formula	symmetry	functional	result
Tl3NbS4	#217	r2SCAN+rVV10 and r2SCAN	elastic modulus c11 58.1 GPa; elastic modulus c12 12.7 GPa; elastic modulus c44 2.1 GPa
CaGaAl	C2/m	DFT (r2SCAN)	elastic modulus c46 4.2 GPa
ZnGaAlF6	P312	DFT (r2SCAN)	elastic modulus c11 96.4 GPa; elastic modulus c12 58.1 GPa; elastic modulus c13 27.8 GPa; elastic modulus c33 42.4 GPa; elastic modulus c44 10.2 GPa; elastic modulus c15 3.6 GPa
NiPtGa6	#12	DFT (r2SCAN)	elastic modulus c11 163 GPa; elastic modulus c12 53.8 GPa; elastic modulus c13 70.0 GPa; elastic modulus c22 102 GPa; elastic modulus c23 67.1 GPa; elastic modulus c33 158 GPa
C6H8CdCl2N2	P21/m	r2SCAN+rVV10	elastic modulus c11 31.4 GPa; elastic modulus c12 10.2 GPa; elastic modulus c13 15.8 GPa; elastic modulus c22 34.5 GPa; elastic modulus c23 8.5 GPa; elastic modulus c33 28.2 GPa
Ca2RhCu	#11	DFT (r2SCAN)	elastic modulus c46 0.8 GPa
BaPd6In4	P-6m2	DFT (r2SCAN)	elastic modulus c11 130 GPa; elastic modulus c12 95.8 GPa; elastic modulus c13 81.9 GPa; elastic modulus c33 130 GPa; elastic modulus c44 23.7 GPa
La2TiCuAs2O2	P-4m2	DFT (r2SCAN)	elastic modulus c11 171 GPa; elastic modulus c12 52.3 GPa; elastic modulus c13 55.6 GPa; elastic modulus c33 110 GPa; elastic modulus c44 36.7 GPa; elastic modulus c66 62.7 GPa
Ba3Nb16O23	#65	DFT (r2SCAN)	elastic modulus c11 329 GPa; elastic modulus c12 123 GPa; elastic modulus c13 93.5 GPa; elastic modulus c22 336 GPa; elastic modulus c23 90.2 GPa; elastic modulus c33 490 GPa
C5H14Cl4N3Sb	#2	r2SCAN+rVV10	elastic modulus c11 20.6 GPa; elastic modulus c12 9.1 GPa; elastic modulus c13 11.3 GPa; elastic modulus c22 17.5 GPa; elastic modulus c23 8.2 GPa; elastic modulus c33 18.2 GPa
YBiSe3	#160	r2SCAN+rVV10 and r2SCAN	elastic modulus c11 85.4 GPa; elastic modulus c12 24.4 GPa; elastic modulus c13 16.7 GPa; elastic modulus c33 43.4 GPa; elastic modulus c44 14.9 GPa; elastic modulus c14 -6.3 GPa
CaZn2GaGe	#44	DFT (r2SCAN)	elastic modulus c44 42.1 GPa; elastic modulus c55 49.9 GPa; elastic modulus c66 36.8 GPa
SrMn3P2	#12	DFT (r2SCAN)	elastic modulus c44 42.3 GPa; elastic modulus c55 19.2 GPa; elastic modulus c66 52.7 GPa; elastic modulus c15 12.8 GPa; elastic modulus c25 8.2 GPa; elastic modulus c35 26.8 GPa
SrLa2Te3	#71	r2SCAN+rVV10	elastic modulus c11 85.7 GPa; elastic modulus c12 11.6 GPa; elastic modulus c13 58.2 GPa; elastic modulus c22 132 GPa; elastic modulus c23 12.3 GPa; elastic modulus c33 86.4 GPa
Li2Ba2ThSe5	#12	r2SCAN+rVV10	elastic modulus c44 25.2 GPa; elastic modulus c55 17.2 GPa; elastic modulus c66 30.8 GPa; elastic modulus c15 2.8 GPa; elastic modulus c25 -0.2 GPa; elastic modulus c35 5.6 GPa
KUVO6	P21/c	DFT (r2SCAN)	elastic modulus c11 35.4 GPa; elastic modulus c12 28.0 GPa; elastic modulus c13 21.2 GPa; elastic modulus c22 105 GPa; elastic modulus c23 44.8 GPa; elastic modulus c33 103 GPa